Sr2Pt4In3Bi (P-4m2, #115)
functional: DFT (r2SCAN)
ρλ along the worst axis: 64.5 ×10⁻¹⁶ Ω m²

LaNiRhGaP (P4/nmm, #129)
functional: DFT (r2SCAN)
ρλ along the worst axis: 22.8 ×10⁻¹⁶ Ω m²

AgZn6Ga12 (R-3, #148)
functional: DFT (r2SCAN)
ρλ along the worst axis: 15.6 ×10⁻¹⁶ Ω m²

TaNbNiP (P21/m)
functional: DFT (r2SCAN)
ρλ along the worst axis: 24.4 ×10⁻¹⁶ Ω m²